HSE06 gives an Ag–S defect pair (Ag<sub>Zn</sub>–S<sub>O</sub>) in zinc oxide (remark: Ag_Zn–S_O(+5) can rearrange into a lower defect; Ag_Zn–S_O(+5) has rearranged away from the named sites; the host may rearrange around Ag_Zn–S_O(+5); Ag_Zn–S_O(+5) may not be converged; the host may rearrange around S_O(+2)) an association energy ((Ag<sub>Zn</sub>-S<sub>O</sub>)[5+] from Ag<sub>Zn</sub>[+] + S<sub>O</sub>[2+] + 2 h⁺, positive if bound) of 3.82 eV. r2SCAN gives a Cl–N defect pair (Cl<sub>C</sub>–N<sub>C</sub>) in 4H-silicon carbide (remark: Cl_C–N_C(+4) may not be converged) an association energy ((Cl<sub>C</sub>-N<sub>C</sub>)[4+] from Cl<sub>C</sub>[3+] + N<sub>C</sub>[+], positive if bound) of -1.23 eV. HSE06 predicts that B on Si's site next to Pt on Si's site in diamond cubic Si (Fd-3m) has an association energy (Fermi energy at the valence band edge, positive if bound) of 0.65 eV, an association energy (Fermi energy at mid-gap, positive if bound) of 0.24 eV, an association energy (Fermi energy at the conduction band edge, positive if bound) of -0.21 eV and an association energy (neutral defects, positive if bound) of 0.81 eV. r2SCAN gives a P–vacancy defect pair (P<sub>N</sub>–V<sub>N</sub>) in gallium nitride an association energy ((P<sub>N</sub>-V<sub>N</sub>)[3+] from P<sub>N</sub>[0] + V<sub>N</sub>[3+], positive if bound) of 0.31 eV, an association energy ((P<sub>N</sub>-V<sub>N</sub>)[+] from P<sub>N</sub>[0] + V<sub>N</sub>[+], positive if bound) of 0.30 eV, an association energy ((P<sub>N</sub>-V<sub>N</sub>)[0] from P<sub>N</sub>[0] + V<sub>N</sub>[0], positive if bound) of 0.66 eV and an association energy ((P<sub>N</sub>-V<sub>N</sub>)[−] from P<sub>N</sub>[0] + V<sub>N</sub>[−], positive if bound) of 1.00 eV. HSE06 gives an Al–Lu defect pair (Al<sub>Hf</sub>–Lu<sub>Hf</sub>) in monoclinic hafnium oxide (P2<sub>1</sub>/c, monoclinic) an association energy (Fermi energy at mid-gap, positive if bound) of 0.01 eV and an association energy (Fermi energy at the conduction band edge, positive if bound) of 0.01 eV. PBE0 gives a C–O defect pair (C<sub>Al</sub>–O<sub>i</sub>) in alpha-alumina (R-3c, rhombohedral) (remark: some electrons of C_Al–O_i(-5) may be the host's own; C_Al–O_i(-5) may not be converged; the host may rearrange around C_Al(-3)) an association energy ((C<sub>Al</sub>-O<sub>i</sub>)[5−] from C<sub>Al</sub>[3−] + O<sub>i</sub>[2−], positive if bound) of -0.12 eV. HSE06 predicts that C on O's site next to Ti on Ga's site in beta-Ga2O3 (C2/m) has an association energy ((C<sub>O</sub>-Ti<sub>Ga</sub>)[+] from C<sub>O</sub>[0] + Ti<sub>Ga</sub>[+], positive if bound) of -0.01 eV and an association energy ((C<sub>O</sub>-Ti<sub>Ga</sub>)[−] from C<sub>O</sub>[−] + Ti<sub>Ga</sub>[0], positive if bound) of 0.73 eV. PBE0 predicts that a N–vacancy defect pair (N<sub>O</sub>–V<sub>La</sub>) in A-lanthanum oxide has an association energy ((N<sub>O</sub>-V<sub>La</sub>)[3−] from N<sub>O</sub>[0] + V<sub>La</sub>[3−], positive if bound) of 0.04 eV and an association energy ((N<sub>O</sub>-V<sub>La</sub>)[4−] from N<sub>O</sub>[−] + V<sub>La</sub>[3−], positive if bound) of -0.71 eV. HSE06 gives a N–vacancy defect pair (N<sub>O</sub>–V<sub>O</sub>) in hafnium silicate (I4<sub>1</sub>/amd, tetragonal) (remark: the host may rearrange around N_O–v_O(+6); N_O–v_O(+6) may not be converged) an association energy ((N<sub>O</sub>-V<sub>O</sub>)[6+] from N<sub>O</sub>[4+] + V<sub>O</sub>[2+], positive if bound) of -1.39 eV. r2SCAN predicts that F on O's site next to interstitial F in alpha-quartz SiO2 (P3221) (remark: F_i can rearrange into a lower defect) has an association energy ((F<sub>O</sub>-F<sub>i</sub>)[0] from F<sub>O</sub>[+] + F<sub>i</sub>[−], positive if bound) of 3.14 eV and an association energy ((F<sub>O</sub>-F<sub>i</sub>)[2−] from F<sub>O</sub>[−] + F<sub>i</sub>[−], positive if bound) of -0.60 eV. r2SCAN predicts that Si on Zr's site next to Si on Zr's site in monoclinic ZrO2 (P21/c) (remark: a level of Si_Zr–Si_Zr may be missing) has an association energy ((Si<sub>Zr</sub>-Si<sub>Zr</sub>)[+] from Si<sub>Zr</sub>[0] + Si<sub>Zr</sub>[+], positive if bound) of 1.05 eV and an association energy ((Si<sub>Zr</sub>-Si<sub>Zr</sub>)[0] from Si<sub>Zr</sub>[0] + Si<sub>Zr</sub>[0], positive if bound) of 0.88 eV. HSE06 predicts that a F–Zn defect pair (F<sub>O</sub>–Zn<sub>Sn</sub>) in cassiterite (tin dioxide) (remark: the host may rearrange around Zn_Sn(+2)) has an association energy (Fermi energy at the valence band edge, positive if bound) of 0.21 eV. HSE06 predicts that a Si–F defect pair (Si<sub>Ga</sub>–F<sub>i</sub>) in IGZO (P2/m, monoclinic) (alloy in an ordered configuration) (remark: Si_Ga–F_i can rearrange into a lower defect; F_i can rearrange into a lower defect) has an association energy ((Si<sub>Ga</sub>-F<sub>i</sub>)[+] from Si<sub>Ga</sub>[+] + F<sub>i</sub>[0], positive if bound) of 0.02 eV. r2SCAN predicts that a Re–vacancy defect pair (Re<sub>W</sub>–V<sub>W</sub>) in 2H-tungsten disulfide (remark: Re_W–v_W(-3) may not be converged; the donor level of Re_W is probably too deep; v_W(-3) may not be converged) has an association energy ((Re<sub>W</sub>-V<sub>W</sub>)[3−] from Re<sub>W</sub>[0] + V<sub>W</sub>[3−], positive if bound) of 1.26 eV.